| formula | symmetry | method | result |
|---|---|---|---|
| In₆RuO₁₂ | R3̄ | r2SCAN | conventional cell volume (hexagonal axes, Z = 3) 696.5 Å³ |
| Cd3S2Se | Immm | CHGNet 0.3.0 (machine-learned potential) | conventional cell volume 262.3 Å³; number of formula units Z 2 |
| TiMnIrSn | F-43m | PET-OMat-S (machine-learned potential) | conventional cell volume 241.8 Å³; number of formula units Z 4 |
| PbCl2-type SnCl₂ | - | PBE | conventional cell volume 370.2 Å³; number of atoms in the cell 12 |
| Cu | Fm-3m | r2SCAN | conventional cell volume (4 atoms) 45.83 Å³ |
| V₃C | Pmmn | GFN1-xTB (tight binding) | conventional cell volume (Z = 2) 93.72 Å³ |
| BaPbTi2O6 | P4/mmm | PET-OMAD-S (machine-learned potential) | conventional cell volume (10 atoms) 123.0 Å³ |
| CsIF | I4/mmm | r2SCAN+rVV10 | conventional cell volume 397.2 Å³; number of atoms in the cell 12 |